Simulation summary

| Compound | Space group | Functional | Remark | Result |
|---|---|---|---|---|
| trigonal Ga2AlN3 | No. 156 | MACE-MPA-0+D3(BJ) (machine-learned potential) | - | volume of the unit cell 133.1 Å³; number of atoms in the cell 12 |
| beta-oxygen | - | MACE-MPA-0+D3(BJ) (machine-learned potential) | - | unit-cell volume (hexagonal axes) 115.4 Å³; number of atoms in the cell 6 |
| VO2 | P21/c | PET-OMat-S (machine-learned potential) | - | unit cell volume 116.3 Å³; number of atoms in the cell 12; volume per atom 9.690 Å³ |
| WMoSe4 | Pmma | PBE+D3(BJ) | - | volume of the conventional unit cell 237.0 Å³; number of formula units Z 2 |
| tetragonal Tl2PBi | No. 122 | r2SCAN+D3(BJ) | - | unit cell volume (Z = 4) 530.4 Å³ |
| orthorhombic NbCuCs2Te4 | No. 70 | r2SCAN+rVV10 | - | volume of the unit cell (64 atoms) 2479 Å³ |
| Hg6SSe2Te3 | P3m1 | PET-OMat-S (machine-learned potential) | - | unit cell volume 398.4 Å³; number of formula units Z 1 |
| tetragonal NiTiBaAs2 | No. 119 | PBEsol | - | cell volume (Z = 2) 208.9 Å³ |
| orthorhombic CdMgSeS | No. 25 | r2SCAN+D4 | - | unit-cell volume 161.7 Å³; number of atoms in the cell 8 |
| LaMnTiSi2 | I-4m2 | LDA | - | unit cell volume 173.1 Å³; number of formula units Z 2 |
| Au3In2 | C2/m | PBEsol | - | conventional cell volume 193.8 Å³; number of formula units Z 2; volume per atom 19.38 Å³ |
| cubic MnFeLa2O6 | No. 225 | LDA | - | cell volume (40 atoms) 429.7 Å³ |
| orthorhombic NpTe2 | No. 71 | r2SCAN | - | cell volume 594.7 Å³; number of atoms in the cell 18; volume per atom 33.04 Å³ |
| trigonal Ti4ZrNa4O12 | No. 147 | r2SCAN | - | cell volume V (Z = 1) 243.4 Å³ |
| ZrSi7C8 | P3m1 | GFN1-xTB (tight binding) | - | conventional cell volume 191.7 Å³; number of atoms in the cell 16; volume per atom 11.98 Å³ |
| orthorhombic MoTiW2Se8 | No. 25 | r2SCAN+D3(BJ) | - | unit cell volume 249.5 Å³; number of atoms in the cell 12; volume per atom 20.80 Å³ |
| orthorhombic ThTeF2 | No. 59 | SevenNet-0+D3(BJ) (machine-learned potential) | - | volume of the conventional unit cell 154.1 Å³; number of atoms in the cell 8; volume per atom 19.27 Å³ |
| monoclinic Y2La3SrTe6 | No. 12 | r2SCAN+rVV10 | - | cell volume V 777.4 Å³; number of formula units Z 2 |
| NaMg5Cr4Si5O20(AsO4) | I-4c2 | r2SCAN+U | - | conventional cell volume 1603 Å³; number of formula units Z 4 |
| Au2O3I | R-3m | SevenNet-0 (machine-learned potential) | - | volume of the conventional unit cell (hexagonal axes) 641.8 Å³; number of formula units Z 6 |
| orthorhombic Ba3P4 | No. 43 | PBEsol | - | cell volume 1616 Å³; number of formula units Z 8 |
| monoclinic hafnium tritelluride | No. 11 | r2SCAN+rVV10 | - | unit cell volume (8 atoms) 232.9 Å³ |
| tetragonal CuMnSc2C | No. 123 | LDA | not the ground state; doubtful | conventional cell volume 70.17 Å³; number of atoms in the cell 5; volume per atom 14.03 Å³ |
| Li4Zn2InSbS8 | P222 | r2SCAN+rVV10 | - | cell volume V (48 atoms) 1012 Å³; volume per atom 21.09 Å³ |